First-principles data

HSE06 hybrid DFT run on Lu2SSe2 (C2) finished: ΔE vs. Immm order = -4.364 meV atom⁻¹